formula & space group & functional & magneto-crystalline anisotropy energy density K$_{MCA}$ [MJ/m³] \\
\hline
CsMnCl$_3$·2H$_2$O & Pcca, orthorhombic & r²SCAN with spin–orbit coupling & 0.015 \\